First-principles data

crystal, space group, functional, remark, result
intermetallic TiNbCo4, No. 216, optPBE-vdW, -, total magnetic moment per formula unit 1.33 Bohr magnetons
rubidium sodium gold sulfide RbNa2AuS2, No. 58, DFT-HSE06, -, total magnetic moment 0.00 μB/formula unit
Ba3MgBi2, P4/mmm, DFT-PBE, -, magnetic moment 0.00 μB/formula unit
intermetallic NiCu5, No. 65, DFT-r2SCAN, -, magnetic moment per formula unit 0.00 μB
AuCN, No. 183, r2SCAN+rVV10, -, magnetic moment 0.00 μB/formula unit
Y7TiGeW7O32, No. 1, DFT-HSE06, the magnetic order is undecided, total magnetic moment 1.00 μB per formula unit
intermetallic Lu2Cd3Sn3, No. 166, DFT (LDA), -, magnetic moment per formula unit 0.00 μB
CsBiTe2, R-3m, DFT-PBE, -, magnetic moment 0.00 μB per formula unit
W3SeF16, No. 2, r2SCAN+rVV10, -, total magnetic moment per formula unit 0.00 Bohr magnetons
thulium nickel germanide Tm3NiGe4, No. 190, DFT-PBE, 4f moments left out, magnetic moment 0.00 μB/formula unit
potassium rhodium uranium sulfide KRhUS3, No. 63, DFT-r2SCAN, -, total magnetic moment 1.01 μB per formula unit
FeAlGe, I4mm, DFT-r2SCAN, -, magnetic moment 0.00 μB per formula unit
nickel chromium oxide NiCr7O12, No. 161, r2SCAN+U, -, total spin moment 2.81 μB per formula unit
Zr5Ge3C, No. 193, DFT-r2SCAN, -, total magnetic moment 0.00 μB per formula unit
intermetallic BaMgGa, No. 62, DFT-r2SCAN, the magnetic order is undecided, total magnetic moment 0.27 μB/formula unit
Ba2ZnMoO6, R-3m, r2SCAN+U, -, total magnetic moment per formula unit 0.00 μB